Computed values

Within r²SCAN+rVV10 with HSE06 band edges, Bi on Cu's site in BiCuO2 [P21/m] (remark: further charges may be stable) is found to have a transition level ε(2+/+) measured from the VBM of 1.78 eV, a transition level ε(2+/+) measured down from the CBM of 0.05 eV, a transition level ε(+/0) measured from the VBM of 1.82 eV and a transition level ε(+/0) measured down from the CBM of 0.01 eV.

Within DD-RSH-CAM, V_Na in ZrRhNaO₄ [Imma] (remark: further charges may be stable) is found to have a transition level ε(0/−) measured from the VBM of 0.99 eV and a transition level ε(0/−) measured down from the CBM of 3.74 eV.

N_O in strontium yttrium oxide [Cmcm] (4a (0, 0, 0)) was studied in HSE, where its transition level ε(+/0) measured from the VBM equals 0.86 eV, its transition level ε(+/0) measured down from the CBM equals 3.84 eV, its transition level ε(0/−) measured from the VBM equals 2.08 eV and its transition level ε(0/−) measured down from the CBM equals 2.62 eV.

Hᵢ in K₄GeSe₄ [P4̄3n] was studied in r²SCAN+rVV10 with HSE06 band edges, where its transition level ε(+/0) measured from the VBM equals 2.06 eV, its transition level ε(+/0) measured down from the CBM equals 1.17 eV, its transition level ε(0/−) measured from the VBM equals 2.34 eV and its transition level ε(0/−) measured down from the CBM equals 0.89 eV.

Within HSE, Ga_Ge in a-GeO (atomic ratio Ge:O = 33.3:66.7) (arithmetic mean over sites) (remark: this method failed its lab check; a learned potential made the glass; only 3 of 6 sites gave a value; often metastable; the carrier often lies away from the defect) is found to have a transition level ε(−/2−) measured from the VBM of 6.12 eV and a transition level ε(−/2−) measured down from the CBM of -0.97 eV.

B_Ge in diamond-cubic germanium was studied in r²SCAN with HSE06 band edges, where its transition level ε(0/−) measured from the VBM equals 0.01 eV and its transition level ε(0/−) measured down from the CBM equals 0.75 eV. Experimentally, Ge (Fd-3m) has a defect level above the valence band of 0.0104 eV (for B, 300 K, acceptor). Experimentally, Ge (diamond, Fd-3m) has a defect level above the valence band of 0.01 eV (for B, acceptor).

Interstitial Ti in amorphous HfO2 (mean over sites) was studied in HSE (remark: this method failed its lab check; a learned potential made the glass), where its transition level ε(4+/3+) measured from the VBM equals 2.80 eV, its transition level ε(4+/3+) measured down from the CBM equals 2.86 eV, its transition level ε(3+/2+) measured from the VBM equals 3.89 eV, its transition level ε(3+/2+) measured down from the CBM equals 1.77 eV, its transition level ε(2+/+) measured from the VBM equals 4.46 eV and its transition level ε(2+/+) measured down from the CBM equals 1.20 eV.

Within r²SCAN, O on C's site next to P on C's site in C [Fd-3m] is found to have a transition level ε(2+/+) measured from the VBM of 0.30 eV, a transition level ε(+/0) measured from the VBM of 1.50 eV and a transition level ε(0/−) measured from the VBM of 2.17 eV.

In_Se in In₅AgSe₈ [P4̄2m] (crystallographic site 4n, (x, y, z) = (0.28, 0.28, 0.88)) was studied in HSE, where its transition level ε(+/0) measured from the VBM equals 1.17 eV and its transition level ε(+/0) measured down from the CBM equals 0.02 eV.

Within r²SCAN with HSE06 band edges, Hᵢ in MgCa₃O₄ [Cmmm] is found to have a transition level ε(+/−) measured from the VBM of 3.73 eV and a transition level ε(+/−) measured down from the CBM of 1.89 eV.

Within HSE, Ni_Mo in molybdenum sulfide selenide [P3̄m1] (remark: further charges may be stable) is found to have a transition level ε(0/−) measured from the VBM of 0.56 eV, a transition level ε(0/−) measured down from the CBM of 0.70 eV, a transition level ε(−/2−) measured from the VBM of 1.14 eV and a transition level ε(−/2−) measured down from the CBM of 0.12 eV.

Lu vacancy in Lu2Ti4O11 [C2/c] was studied in r²SCAN with HSE06 band edges (remark: further charges may be stable), where its transition level ε(3+/2+) measured from the VBM equals 0.57 eV, its transition level ε(3+/2+) measured down from the CBM equals 4.23 eV, its transition level ε(2+/+) measured from the VBM equals 1.56 eV, its transition level ε(2+/+) measured down from the CBM equals 3.25 eV, its transition level ε(+/3−) measured from the VBM equals 1.58 eV and its transition level ε(+/3−) measured down from the CBM equals 3.22 eV.